Simulation summary

Formula & Space group & Theory & Remark & Magnetic moment [μB per formula unit] \\
\hline
orthorhombic magnesium selenate & No. 63 & r2SCAN & - & 0.00 \\
orthorhombic Mn$_{3}$ScN$_{3}$ & No. 63 & r2SCAN & - & 0.00 \\
tetragonal GdRh$_{2}$Si$_{2}$ & No. 139 & LAK & in its own antiferromagnetic order & 0.00 \\
rhombohedral nitronium hexafluorobromate & No. 148 & PBE+D3 & - & 0.00 \\
orthorhombic Ca$_{3}$NiN$_{3}$ & No. 63 & MS1 & another spin order may be lower & 1.00 \\
monoclinic Na$_{2}$WTcO$_{6}$ & No. 14 & r2SCAN+rVV10 & - & 0.00 \\
cubic Cu$_{6}$GeAs & No. 225 & LDA & - & 0.00 \\
monoclinic Ti$_{2}$ZrMoSe$_{8}$ & No. 10 & HSE06 & another spin order may be lower & 2.01 \\